Simulation summary

With DFT (PBEsol), we obtain for BaHgSe<sub>2</sub> (space group Amm2) (+2% [100] uniaxial strain) an E<sub>strain</sub> of 1.852 meV per atom and a uniaxial stress (tension positive) of 0.980 GPa.